Computed values

TaCsO₂Cl₂ in #189 / r2SCAN+rVV10 / crystal density: 5.17 g/cm³ / energy relative to competing phases: -20 meV per atom / crystal binding energy relative to isolated atoms: 5.53 eV/atom
K3LiCr2O8 in P-3m1 / GGA-PBE / calculated band gap: 2.81 eV
KTaS2 in P63/mmc / r²SCAN / V/N: 19.9 A^3/atom
W2RuPt in Pmm2 / GGA-PBEsol / density of states N(E) averaged over approximately E_F ± 0.2 eV: 0.750 states/eV per atom / avg. Fermi velocity v_F: 4.319 10⁵ m/s / Hill-averaged shear modulus G_H: 167.4 GPa / modulus of elasticity (Hill average): 429.3 GPa / direction-averaged Drude plasma frequency: 5.541 eV / (ρλ)_avg over directions: 8.333 10⁻¹⁶ Ω m²
(110) zincblende Sn₀.₅Ge₀.₅ surface, 8.8-Å-thick slab passivated with hydrogen / GGA-PBE / surface formation energy with respect to the bulk and H₂ molecules: 0.415 J m⁻²
RbGdTe2 in R-3m / GGA-PBE / site magnetic moment (max.): 6.92 Bohr magnetons / magnetic polarization J: 0.00 T / energy advantage of parallel spin alignment over the best alternative arrangement: -5 meV per magnetic atom
Th₂PON in #119 / HSE / magnetic moment per atom: 0.00 μB per atom
marcasite-type ruthenium diphosphide in #58 / r²SCAN / bulk modulus: 200 GPa
(100) InBAlAs₃ surface in #44, 9.6 Å thick film / revPBE+D3(BJ) (remark: doubtful: it includes the strain energy of another functional's geometry) / surface energy per unit area: 0.87 J m⁻²
ZnTcMo in #107 / r²SCAN / V/N: 14.6 A^3/atom
CaBiI in P4/nmm / r2SCAN+rVV10 / V/N: 32.3 A^3/atom
Tl2Cd3Se4 in P42/nnm / r2SCAN+rVV10 / crystal density: 6.97 g/cm³ / energy relative to competing phases: 89 meV per atom / crystal binding energy relative to isolated atoms: 2.70 eV/atom
protactinium diphosphide in #12 / r²SCAN / crystal density: 7.58 g/cm³ / energy relative to competing phases: 248 meV per atom / crystal binding energy relative to isolated atoms: 5.30 eV/atom / electronic density of states at the Fermi level N(E_F): 0.68 per eV per atom
BaKGeP₂ in #69 / the Wannier-Mott model (on r2SCAN's masses and permittivity) / Wannier–Mott exciton Rydberg energy Ry*: 0.135 eV / effective Bohr radius of the Mott-Wannier exciton: 7.7 angstrom
Li2B2H7(BH4) in P1 / GGA-PBE / formation energy: -0.24 eV/atom
SnNi₂Mg in #225 / GGA-PBE / formation energy: -0.27 eV/atom